* orthorhombic Au1 K2 P1 in Cmcm, Au interstitial (Au_i), at the defect's most favorable μ limit: r2SCAN+rVV10 with HSE06 band edges (remark: further charges may be stable) formation energy with Fermi level at valence band top (charge +1) 0.75 eV, formation energy with Fermi level at valence band top (charge -1) 3.51 eV
* tetragonal Hf1 Li2 Mn1 O4 in I-4m2: r2SCAN+U energy above hull 21 meV/atom, density 6.21 g/cm³, formation energy with spin-orbit coupling -2.780 eV/atom
* hexagonal B1 F15 O3 Te3 in P63/m, (0001) biaxial strain, ε = -3%: rVV10 computed smallest direct gap 3.463 eV
* trigonal Se7 Ta1 Te1 W3 in P3m1, neutral W-site vacancy (V_W) (site 3 of 3), 48-atom simulation cell: r2SCAN+rVV10 mean outward shift of the defect site's first shell of neighbours 0.016 Å, largest shift of a host atom 0.091 Å